Simulation summary

When WTeO6 [R-3, rhombohedral] is calculated with HSE06 hybrid DFT, the calculated min. direct gap is 3.84 eV, the calculated E_gap with SO coupling is 3.38 eV and the calculated SOC-corrected minimum direct gap is 3.84 eV.
When Y2GaSi2 [C2/m, monoclinic] is calculated with r2SCAN+D3(BJ), the average DOS within approximately ±0.4 eV of the Fermi level is 0.426 states/eV per atom.
When electrons in SrAg2Se2 [P-3m1] is calculated with HSE06 + spin-orbit coupling, the Seebeck coefficient (1e+18 cm⁻³ doping, 300 K) is -254 μV/K, the Seebeck coefficient (1e+19 cm⁻³ doping, 300 K) is -95 μV/K and the Seebeck coefficient (1e+20 cm⁻³ doping, 300 K) is -26 μV/K.
We ran PET-OMat-S (machine-learned potential) on V2RhPt3 [Pmm2, orthorhombic] and found that its volume per atom is 14.5 Å3/atom.
We ran r2SCAN + spin-orbit coupling on AgBiO3 [R-3, rhombohedral] (remark: The undoped crystal's own electrons and holes change the coefficient by 10 μV/K or more up to 10²¹ per cm³ at 300 K, up to 10²¹ at 600 K and up to 10²¹ at 900 K, and the second set's often at heavier doping and lower temperature too. Those values, of which some even have their sign reversed, hang on the overlap, and on giving electrons and holes the same relaxation time. r2SCAN can close a real gap. HSE06 gives these bands no gap) and found that its intrinsic σ/τ at room temperature is 12 ×10¹⁸ per Ω m s, its intrinsic σ/τ at 600 K is 20 ×10¹⁸ per Ω m s and its intrinsic σ/τ at 900 K is 28 ×10¹⁸ per Ω m s.
When Cd(0001)/Al2O3(100) (β-gallia structure) is calculated with r2SCAN+rVV10 with HSE06 band edges, the n-type SBH is 2.43 eV.
We ran r2SCAN+U with independent particles and r2SCAN+U's gap, at long wavelengths on MnTiVO4 [P4122, tetragonal] and found that its long-wavelength birefringence in the independent-particle approximation is 0.017 and its index of refraction n(λ → ∞) at the independent-particle level is 2.68.
We ran MACE-MPA-0 (machine-learned potential) on the neutral Eu_i defect in EuGaGe [P63/mmc, hexagonal] (relative to the pure elements, supercell of 36 atoms) and found that its formation energy E_f is 1.21 eV.
We ran r2SCAN meta-GGA on GdCo3B2 [P6/mmm, hexagonal] and found that its K0 is 203 GPa.
We ran r2SCAN meta-GGA on Ca4BiO(PO4)3 [P21/m, monoclinic] and found that its shortest P–O bond length is 1.53 Å, its shortest Bi–O bond length is 2.06 Å and its shortest Ca–O bond length is 2.27 Å.
We ran r2SCAN with HSE06 band edges on the Sn_Zn defect in chalcopyrite ZnSnN2 [I-42d, tetragonal] (atomic chemical potentials pinned by the products of host decomposition) (remark: further charges may be stable) and found that its midgap formation energy is -0.64 eV.
We ran r2SCAN+rVV10 on BeGa2I4 [Cm] and found that its effective mass of holes at 2° to the a-axis is 0.47 mₑ, its hole effective mass along [010] is 0.98 mₑ and its hole effective mass at 2° from the normal to the ab plane is 2.0 mₑ.